First-principles data

1. Ti2GaGe3 (Amm2), +2.4% biaxial strain in the (001) plane, other dimensions held: PBEsol+DMFT linear specific heat coefficient γ 5.490 mJ/(mol K²)